## ordered In0.5Al0.5N [#156]
DFT-LDA results
conventional cell volume (4 atoms): 50.52 Å³

## Cu2As [#129]
MACE-MPA-0 (machine-learned potential) results
conventional cell volume: 86.84 Å³
number of atoms in the cell: 6

## CrCuO4 [#2]
r2SCAN+U results
conventional cell volume: 149.6 Å³
number of formula units Z: 2

## GaPtCe [#62]
r2SCAN+rVV10 results
conventional cell volume (Z = 4): 245.0 Å³
volume per atom: 20.42 Å³

## demicheleite-(Br) (BiSBr) [Pnma]
RPBE results
remark: it relaxed far from the starting structure
conventional cell volume (Z = 4): 511.7 Å³
volume per atom: 42.64 Å³

## B20 NiSi [#198]
DFT (PBE) results
conventional cell volume (Z = 4): 92.22 Å³

## NiZrB4 [#65]
PET-OMat-S (machine-learned potential) results
conventional cell volume: 214.1 Å³
number of atoms in the cell: 24

## K4Pa3SnO12 [Im-3m]
r2SCAN meta-GGA results
conventional cell volume (40 atoms): 631.6 Å³

## Ru2W [#194]
PET-OMat-S (machine-learned potential) results
conventional cell volume (Z = 2): 87.76 Å³

## Ba [#229]
optB88-vdW results
conventional cell volume (2 atoms): 123.4 Å³

## ordered Cs0.5Rb1.5Te0.5Se0.5 [#24]
HSE06 hybrid DFT results
conventional cell volume (24 atoms): 1193 Å³
volume per atom: 49.70 Å³

## Zn2Au2Ba [#139]
HSE12s results
conventional cell volume: 235.4 Å³
number of formula units Z: 2
volume per atom: 23.54 Å³